Computed values

According to r2SCAN, Pd12PtBi3 (space group #123) has a number of 6p electrons per bismuth atom in filled states of 2.9 and a mean energy of the filled bismuth 6p states measured from the Fermi level of -4.58 eV.